Q: What does DFT-r2SCAN give for Sc4Co6InGa [P-3m1] (remark: doubtful: it relaxed to a cell whose proportions differ from the given one's by over 8%)?
A: The enthalpy of mixing ΔH_mix from the P63/mmc end members Sc2Co3Ga and Sc2Co3In is -56.23 meV/atom, the νH is 0.337, the polycrystalline longitudinal sound velocity is 5.147 km/s, the transverse elastic wave velocity in the polycrystal is 2.553 km/s and the ΘD (elastic) is 344.0 K.